{"compound": "Te6O11Br2", "space_group": "Cmcm", "method": "MACE-MPA-0 (machine-learned potential)", "volume of the unit cell [Å³]": 1401, "number of formula units Z": 4}